1. Ni5AsTeSe (Cmcm): rev-vdW-DF2 cell volume (32 atoms) 493.6 Å³
2. rock-salt rubidium fluoride (Fm-3m): PBE cell volume (Z = 4) 189.0 Å³
3. WMo3N4 (Cmc21): r2SCAN cell volume 323.2 Å³, number of formula units Z 4, volume per atom 10.10 Å³
4. BaMgBi2O5 (Immm): WC cell volume (18 atoms) 268.7 Å³
5. cubic Cs2NaAlF6: PET-MAD-S 1.6 (machine-learned potential) cell volume (40 atoms) 633.3 Å³
6. cubic Laves phase SrPt2: r2SCAN cell volume (Z = 8) 477.8 Å³, volume per atom 19.91 Å³
7. BaCaSn2 (Pmmn): PBE cell volume 283.0 Å³, number of formula units Z 2
8. AgHg2InS4 (Pmn21): MACE-MPA-0+D3(BJ) (machine-learned potential) cell volume 404.8 Å³, number of formula units Z 2, volume per atom 25.30 Å³
9. δ-hafnium mononitride: WC cell volume (Z = 4) 91.80 Å³
10. CaNiLiGa (R3m): PET-OMat-S (machine-learned potential) cell volume (hexagonal axes) 228.3 Å³, number of formula units Z 3, volume per atom 19.02 Å³
11. Au5Ag (P-62m): r2SCAN cell volume 106.6 Å³, number of atoms in the cell 6, volume per atom 17.76 Å³
12. Ba3TiSe5 (I4/mcm): MACE-MPA-0+D3(BJ) (machine-learned potential) cell volume 1079 Å³, number of formula units Z 4, volume per atom 29.98 Å³